## Ca3MgO4 (Cmmm, No. 65), [001] axis strained uniaxially by -0.8%
r2SCAN results
lowest optical phonon at the zone centre (negative if imaginary): 146.4 cm⁻¹
mean electronic relative permittivity: 3.479
long-wavelength refractive index (mean over directions): 1.865